Calculations on ordered Ta0.5Nb0.5N [P3m1] with MACE-MPA-0 (machine-learned potential) yield a cell volume (4 atoms) of 51.03 Å³ and a volume per atom of 12.76 Å³.
Calculations on PtSn2 [Pnnm] with DFT-PBEsol yield a cell volume of 136.4 Å³ and a number of atoms in the cell of 6.